Calculated properties

GaAlAsN (R3m) by PET-OMat-S (machine-learned potential) => cell volume (hexagonal axes, 24 atoms) 402.0 Å³
KCrTiF6 (P4mm) by r2SCAN+U => conventional cell volume (9 atoms) 137.7 Å³